DFT results

Formula, Symmetry, System, Functional, Remark, Result, measured
Al5SnAs3Te, Cm, (010) surface, DFT-r2SCAN, -, adsorption energy of whole NH3 in r2SCAN -1.68 eV, -
ZnPt6Y, P4/mmm, -, DFT-r2SCAN, -, absorption of a small sphere in water (400 to 700 nm) 11 μm²/μm³; absorption of a small sphere in water (700 to 1350 nm) 4.5 μm²/μm³, -
Au5Ba6Sb, Immm, -, DFT-r2SCAN, -, resistivity times mean free path along worst axis 34.4 ×10⁻¹⁶ Ω m², -
AlInPSb, Pmc21, -, DFT-PBEsol, -, hole mass (harmonic mean over directions) 0.254 m_e; shear modulus (Hill average) 29.30 GPa; Young's modulus (Hill average) 75.55 GPa; Poisson's ratio (Hill average) 0.289; Vickers hardness (empirical estimate) 4.424 GPa, -
Al6CuRu5, Cmmm, -, DFT-r2SCAN, -, volume 13 Å³ per atom, -
Y3Mg3PdAg2, P-62m, -, DFT-r2SCAN, -, resistivity times mean free path along worst axis 23.4 ×10⁻¹⁶ Ω m², -
SnCu4Ge, Cmcm, -, DFT-r2SCAN, -, colour CIELAB (L*) 87; colour CIELAB (a*) 1; colour CIELAB (b*) 6; colour CIELAB (C*) 6, -
Bi2AgS3Cl, P21/m, -, PBE0@PBE, -, computed band gap 2.0 eV, -
SrPbS2O8, P-3m1, -, DFT-PBEsol, -, computed band gap 4.1 eV, -
MoZr6Sb2, P-62m, -, DFT-r2SCAN, -, elastic constant (C11) 178 GPa; elastic constant (C12) 108 GPa; elastic constant (C13) 79.1 GPa; elastic constant (C33) 159 GPa; elastic constant (C44) 71.9 GPa, -
Co2Ra2CsF9, R3m, -, DFT-HSE06, -, computed band gap 5.2 eV, -
UAg3Ba2S6, C2/m, -, r²SCAN+rVV10, -, distance to the next valence band of its spin 0.04 eV, -
Pb6BP5O20, P-4, -, DFT-r2SCAN, -, formation energy -2.1 eV per atom, -
PtSrGeO6, P-31c, -, DFT-r2SCAN, -, mean electron effective mass 13.00 electron masses, -
alpha-germanium(II) telluride, -, under an applied pressure of 1.5 GPa, DFT-PBEsol, -, lowest optical phonon at the zone centre (negative if imaginary) 70.02 cm⁻¹; lattice thermal conductivity along the c axis at 300 K 4.886 W/(m K), GeTe (R3m) at ambient pressure: thermal conductivity 4.4 W/(m K)
Rh7Nb3 (131) surface, Cmmm, -, DFT-r2SCAN, -, work function 4.6 eV, -
Al(100) (Fm-3m)/Cu3TaS4(100) (P-43m) interface, -, -, r²SCAN+rVV10, -, shortest distance across 2.49 Å, -
ScCu2Zn2, P21/m, -, DFT-r2SCAN, -, unscreened plasma energy of free electrons 4.13 eV; least unscreened plasma energy over polarisations 3.34 eV; lowest plasmon 12.62 eV; plasmonic quality −ε1/ε2 at 633 nm 0.24; sunlight absorbed by an opaque piece 40 %; daylight through a 10 nm film 26 %, -
niobium hemicarbide (Nb2C), P-3m1, -, DFT (LDA), -, density of states within about 0.2 eV of the Fermi level 0.490 states/eV per atom; mean Fermi velocity 2.898 10⁵ m/s, -
Zr3HfC4, Pm-3m, -, DFT-r2SCAN, -, root-mean-square Fermi velocity 5.90 10⁵ m/s; plasma frequency along a 2.91 eV; plasma frequency along b 2.91 eV; plasma frequency along c 2.91 eV, -
Pt(110) (Fm-3m)/Sc2O3(110) (Ia-3) interface, -, -, r²SCAN+rVV10, this method failed a lab check: work of separation, work of separation 1.66 J/m², -
K3ReO4, I-42m, -, DFT-r2SCAN, -, nearest neighbours (Re–O) 1.82 Å; nearest neighbours (K–O) 2.67 Å, -
Sn4In2Zn2Ba3, P-3m1, -, DFT-r2SCAN, -, mean Bader charge (Ba) 1.28 e; mean Bader charge (Zn) -0.20 e; mean Bader charge (In) 0.16 e; mean Bader charge (Sn) -0.94 e, -
HoLa2Tl3Se6, C2/m, -, r²SCAN+rVV10, 4f levels left out, energy above hull 6 meV/atom; density 6.94 g/cm³; formation energy with spin-orbit coupling -1.593 eV/atom, -
Ba3P2O2Se6, P-3m1, -, DFT-r2SCAN, -, lattice constant a 7.271 Å; lattice constant c 7.978 Å; density 4.454 g/cm³; mean distance to the nearest neighbour 2.136 Å; mean distance from P to its nearest neighbour 1.513 Å, -